HSE06 predicts that Ag2HgPbS2TeSe in P1 has a cell volume (Z = 1) of 227.9 Å³. r2SCAN gives Ba4GeSi in P4/mmm a volume of the conventional unit cell of 256.4 Å³ and a number of atoms in the cell of 6. r2SCAN predicts that Ba4Ti3GeO12 in R3m has a volume of the conventional unit cell (hexagonal axes) of 759.6 Å³ and a number of formula units Z of 3. SOGGA gives MnP-type NiSi in Pnma a volume of the unit cell (Z = 4) of 93.39 Å³. r2SCAN predicts that Ag2OF2 in C2/m has a volume of the unit cell of 310.6 Å³, a number of atoms in the cell of 20 and a volume per atom of 15.53 Å³. SevenNet-0 (machine-learned potential) gives SrAgSH in P4/nmm (remark: doubtful: it relaxed to a cell whose proportions differ from the given one's by over 8%) a volume of the conventional unit cell of 147.4 Å³ and a number of formula units Z of 2. r2SCAN predicts that Hf5Zr3Pt2Cu2 in Cm has a volume of the conventional unit cell (24 atoms) of 461.0 Å³. PBEsol gives Th2CrSnN2As2 in P-4m2 a unit cell volume (8 atoms) of 152.8 Å³.